DFT results

Q: What does r²SCAN+rVV10 with HSE06 band edges give for Im-3m W(110) on I4mm Pb2ZrTiO6(110) [perovskite (100)] (remark: this method failed a lab check: a barrier's change between two metals on one substrate)?
A: The p-SBH is 3.02 eV.

Q: What does r²SCAN with HSE06 band edges give for Al3Lu on amorphous Al2O3 (remark: a learned potential made the glass; doubtful)?
A: The p-SBH is 4.78 eV.

Task: estimate the r²SCAN with HSE06 band edges result for VSi3 in contact with HfO2 (remark: a learned potential made the glass; doubtful).
Answer: p-SBH 3.86 eV

Task: estimate the r²SCAN with HSE06 band edges result for crystalline Ni3Al on amorphous HfO2 with 7 O/nm² between them (remark: a learned potential made the glass; doubtful).
Answer: p-SBH 2.95 eV